V2PbCaO6 in #107 was studied in r2SCAN, where its unit cell volume equals 257.2 Å³ and its number of atoms in the cell equals 20.
Zn3IrBa in #107 was studied in r2SCAN+SOC, where its unit cell volume (10 atoms) equals 217.9 Å³ and its volume per atom equals 21.79 Å³.
La3SbO3 in C2/m was studied in r2SCAN+rVV10, where its unit cell volume equals 614.6 Å³, its number of formula units Z equals 4 and its volume per atom equals 21.95 Å³.
Within PBEsol, 2H-CuAlO2 in P63/mmc is found to have a unit cell volume of 79.36 Å³ and a number of atoms in the cell of 8.